| Compound | Symmetry | Case | Theory | ΔH_f [eV per atom] |
|---|---|---|---|---|
| SrNaI3 | P3m1 | NSP calculation | r²SCAN+rVV10 | -1.7 |